DFT results

Li2LaGaS4 [I-42m] by HSE -> calculated minimum direct band gap 3.24 eV, D_calc 3.66 g/cm^3, energy relative to competing phases 30 meV/atom